{"compound": "CaCo2Ru4Sb7Ta3TiV2", "space_group": "P1, No. 1", "method": "HSE06", "calculated band gap [eV]": 0.3}
{"compound": "B3FO7Sn3", "space_group": "Pna2_1, No. 33", "method": "r2SCAN", "bulk over shear modulus": 1.63, "longitudinal sound speed [km/s]": 3.52, "transverse sound speed [km/s]": 2.04, "mean sound speed [km/s]": 2.27, "Debye temperature [K]": 269, "minimum lattice thermal conductivity [W/(m K)]": 0.67}
{"compound": "Cs3BAs2", "space_group": "C2/c", "method": "r2SCAN+rVV10", "mean on site force constant (Cs) [N/m]": 27, "mean on site force constant (B) [N/m]": 246, "mean on site force constant (As) [N/m]": 138}
{"compound": "intermetallic VFe4Ga", "space_group": "Cmmm, No. 65", "method": "r2SCAN", "magnetic moment [μB/atom]": 1.4}